Zn3Ag2 in C2/m, #12 was studied in r²SCAN, where its energy above hull equals 27 meV/atom, its cohesive energy equals 2.05 eV/atom, its states at Fermi level equals 0.21 per eV per atom, its unenhanced Sommerfeld coefficient equals 2.50 mJ/(mol K²) and its density equals 8.99 g/cm³.
Ru2TaSb in P4/mmm, #123 was studied in PBEsol+DMFT, where its electronic heat capacity coefficient γ equals 8.484 mJ/(mol K²).
Within r²SCAN, MgB2C2 in Pnnm, #58 is found to have a vibrational entropy (50 K) of 1.0 J/(mol K), a vibrational entropy (100 K) of 5.5 J/(mol K), a vibrational entropy (200 K) of 23.5 J/(mol K), a vibrational entropy (298 K) of 43.5 J/(mol K), a vibrational entropy (600 K) of 100.5 J/(mol K) and a vibrational entropy (1000 K) of 155.5 J/(mol K).
GaInSr3Si2 in Imm2, #44 was studied in r²SCAN, where its energy above hull equals 42 meV/atom, its cohesive energy equals 3.39 eV/atom, its states at Fermi level equals 0.27 per eV per atom, its unenhanced Sommerfeld coefficient equals 4.41 mJ/(mol K²) and its density equals 4.19 g/cm³.